First-principles data

Task: estimate the an optimally tuned hybrid (PBE-based) result for TlYS2 (R-3m).
Answer: tuned short-range exact-exchange mixing parameter 27.0 % and ⟨r²⟩ − ⟨r⟩² of the Wannier function used for tuning 3.59 Å²

Task: estimate the an optimally tuned hybrid (PBE-based) result for Li4GaAl3Te4Se4 (P1).
Answer: tuned short-range exact-exchange mixing parameter 36.3 % and ⟨r²⟩ − ⟨r⟩² of the Wannier function used for tuning 2.80 Å²

Task: estimate the an optimally tuned hybrid (PBE-based) result for Mg2CdSe3 (Cc).
Answer: tuned short-range exact-exchange mixing parameter 38.5 % and ⟨r²⟩ − ⟨r⟩² of the Wannier function used for tuning 2.60 Å²

Task: estimate the an optimally tuned hybrid (PBE-based) result for InAlF4 (Pnma).
Answer: tuned short-range exact-exchange mixing parameter 49.5 % and ⟨r²⟩ − ⟨r⟩² of the Wannier function used for tuning 4.58 Å²